First-principles data

MgLuNi2P2 (P-3m1, no. 164) was studied in PBEsol+SOC, where its electronic DOS in a window of about ±0.2 eV centered on the Fermi energy equals 0.430 states/eV per atom. Sm2DyErN4 (P2/m, no. 10) was studied in r²SCAN shifted to the HSE06 gap, where its long-wavelength index of refraction equals 3.30, its clamped-ion dielectric permittivity ε(∞) equals 10.9, its real refractive index (589 nm) equals 2.82, its long-wavelength birefringence equals 0.024, its birefringence value (Δn) at λ = 589 nm equals 0.015 and its direct optical absorption onset E_onset at 1 μm⁻¹ equals 0.96 eV. Within r²SCAN, Co3In2B2 (Cmmm, no. 65) is found to have a total magnetic moment per atom of 0.4 Bohr magnetons per atom. Within r²SCAN+U+rVV10, KLiCrCl6 (C2, no. 5) is found to have a total magnetic moment per atom of 0.2 Bohr magnetons per atom. InGaAl2N4 (I-4) (+3% biaxial strain in the (001) plane) was studied in GGA-PBEsol, where its minimum optical phonon frequency ω_min at the Γ point (imaginary modes negative) equals 179.4 cm^-1. Within r²SCAN shifted to the HSE06 gap, Zn4MnSe5 (Cm, no. 8) is found to have a long-wavelength index of refraction of 2.44, a clamped-ion dielectric permittivity ε(∞) of 5.97, a real refractive index (589 nm) of 2.61, a long-wavelength birefringence of 0.010, a birefringence value (Δn) at λ = 589 nm of 0.012 and a direct optical absorption onset E_onset at 1 μm⁻¹ of 2.59 eV. IrGeAs (P21/c, no. 14) was studied in r²SCAN, where its formation energy equals -0.4 eV atom⁻¹. Within r²SCAN+rVV10, the Ni(111)/SnO2(101) interface (remark: this method failed a lab check: a work of adhesion's change between two substrates) is found to have a work of interfacial separation per unit area of 2.20 J m-2, a work of adhesion Wad (at most 2γ_metal) of 2.20 J m-2 and a wetting angle θ of 96 deg. defect chalcopyrite zinc aluminum telluride was studied in GGA-PBEsol, where its minimum optical phonon frequency ω_min at the Γ point (imaginary modes negative) equals 60.60 cm^-1, its isotropic average of the lattice thermal conductivity tensor at room temperature equals 4.519 W/m·K, its lattice thermal conductivity κ⊥ (normal to c) at room temperature equals 4.340 W/m·K, its c-axis phonon thermal conductivity κph at room temperature equals 4.877 W/m·K and its directionally averaged lattice thermal conductivity at room temperature without isotope scattering equals 4.639 W/m·K. Y5BiTe5 (C2/m, no. 12) was studied in r²SCAN+rVV10, where its Vzz at the Bi nucleus equals 4.32 ×10²¹ V/m², its ηQ(Bi) equals 0.12, its magnitude of CQ(Bi) equals 44.0 MHz and its maximum bismuth nuclear quadrupole resonance (NQR) frequency equals 7.33 MHz. Within r²SCAN+rVV10, a (011)-oriented AgGaTeSe surface (I212121, no. 24) is found to have a surface EA (semi-local DFT) of 4.41 eV and a surface ionisation potential from a semi-local functional of 5.31 eV. V2Se (P4/nmm, no. 129) (uniaxial [001] strain of +0.8%) was studied in rev-vdW-DF2, where its electronic DOS in a window of about ±0.2 eV centered on the Fermi energy equals 0.843 states/eV per atom, its ΔE vs. the undeformed cell equals 0.242 meV/atom and its uniaxial stress σ (positive in tension) equals 0.537 GPa. Within r²SCAN, Ca4TiN4 (P-1, no. 2) (T = 600 K) is found to have a lattice thermal conductivity κL of an individual 100 nm crystallite along the a axis of 2.4 W/m·K, a grain-interior phonon thermal conductivity parallel to b at 100 nm grain size of 2.2 W/m·K and a κL along c in a single 100 nm grain of 2.3 W/m·K. silver nitrite (Imm2, no. 44) was studied in r²SCAN + spin-orbit coupling (remark: The undoped crystal's own electrons and holes change the coefficient by 10 μV/K or more up to 10¹⁸ per cm³ at 900 K, and the second set's often at heavier doping and lower temperature too. Those values hang on the gap, and on giving electrons and holes the same relaxation time. r2SCAN usually makes a gap too narrow. HSE06 gives these bands a gap of 2.65 eV), where its relaxation-time-normalized electrical conductivity of the undoped crystal parallel to the a axis at 900 K equals 0.0038 ×10¹⁸ per Ω m s, its σb/τ (undoped, 900 K) equals 0.0024 ×10¹⁸ per Ω m s and its intrinsic σ/τ along c at 900 K equals 0.0061 ×10¹⁸ per Ω m s. Ba2Ga3Sn (P3m1, no. 156) was studied in r²SCAN, where its incompressibility equals 41 GPa. Within r²SCAN, HfIrGa (P-62m) is found to have an average net Bader charge per Hf atom of 1.74 e, an average net Bader charge per Ir atom of -1.84 e and an average net Bader charge per Ga atom of 0.10 e. A scandium substitutional on hafnium paired with a silicon substitutional on hafnium in HZO (Pc, no. 7) (alloy with ordered site occupancy) was studied in PBE0, where its (0/-) charge transition level above the VBM equals 1.62 eV. Within r²SCAN, PtAuSn4 (P4/mmm, no. 123) is found to have an electronic DOS in a window of about ±0.2 eV centered on the Fermi energy of 0.410 states/eV per atom, a direction-averaged ωp of 5.913 eV, an in-plane Drude plasma frequency of 5.504 eV, a free-carrier plasma energy in the c direction of 6.657 eV, an orientation-averaged ρλ product of 13.48 10⁻¹⁶ Ω m² and an in-plane ρλ product of 15.48 10⁻¹⁶ Ω m². Within r²SCAN, La2Pd3Ga (Fmmm) is found to have a spectral extent of optical hyperbolicity of 0.00 eV and an absorptive part ε2 of the interband dielectric function averaged from 800 to 2500 nm of 37. Within r²SCAN+rVV10, P42/mnm MgSb2O6(001) on P-421m BaSe3(001) is found to have an interface separation energy of 1.16 J m-2, a shortest interatomic distance across the interface of 1.81 Å and an interface dipole barrier of -0.541 eV. Sr4LaZn (P4/mmm) was studied in WC, where its electronic DOS in a window of about ±0.4 eV centered on the Fermi energy equals 1.130 states/eV per atom. Within r²SCAN+rVV10, Cmcm NbB(111) on P63/mmc Ti3Al(20-21) is found to have an interface separation energy of 4.40 J m-2, a shortest interatomic distance across the interface of 2.23 Å and a contact potential difference V_CPD of 0.0312 eV. TaVI6 (P42/m, no. 84) was studied in r²SCAN+U+rVV10 (remark: the magnetic order is undecided), where its largest local moment equals 2.58 μB, its magnetization equals 0.08 T and its E(lowest non-FM order) − E(FM) equals 0.3 meV per magnetic atom. Within r²SCAN, cesium magnesium iodide (P63/mmc, no. 194) is found to have an ion-clamped dielectric constant (r²SCAN) of 3.50. Within GGA-PBEsol, a neutral Cr-on-Cu antisite in Zr2CrIr2CuAl2 (P-4m2) (32-atom cell) is found to have an electronic DOS in a window of about ±0.4 eV centered on the Fermi energy of 0.545 states/eV per atom, a DOS spin polarization near EF of -48.99 %, a net magnetic moment of the simulation cell (spin only) of 10.54 μB and a maximum atom-resolved spin moment of 3.027 μB. Within r²SCAN with HSE06 band edges, an aluminum substitutional on zinc in SrZn2(AsO4)2 (P21/c, no. 14) (4e site at (0.08, 0.69, 0.05), most favorable growth conditions for the defect) is found to have a defect formation enthalpy with the Fermi energy at midgap of -0.24 eV. Within r²SCAN+rVV10 with HSE06 band edges, the tetragonal Mo2B(101)/cubic GaSb(110) interface (remark: this method failed a lab check: a barrier's change between two metals on one substrate) is found to have an Ec − EF at the interface of 0.525 eV and an EF − Ev at the interface of 0.0894 eV. Sr3P4 (Fdd2, no. 43) was studied in r²SCAN+rVV10, where its electron effective mass equals 0.81 m_0. Within PET-OMAD-S (machine-learned potential), cobalt monogermanide (Pnma, no. 62) (-1% (010) biaxial strain) is found to have a volume per atom of 13 Å³ per atom. Ba2PdTeO6 (I4/m) was studied in HSE, where its theoretical energy band gap equals 2.4 eV. Within r²SCAN+rVV10 shifted to the HSE06 gap, RbNaGa2Br8 (R-3, no. 148) is found to have a long-wavelength index of refraction of 1.80, a clamped-ion dielectric permittivity ε(∞) of 3.24, a real refractive index (589 nm) of 1.84, a long-wavelength birefringence of 0.015, a birefringence value (Δn) at λ = 589 nm of 0.017 and a Vd of 30. Co4Ni5PtCu2 (I4/mmm) was studied in HSE, where its theoretical energy band gap equals 0.0 eV.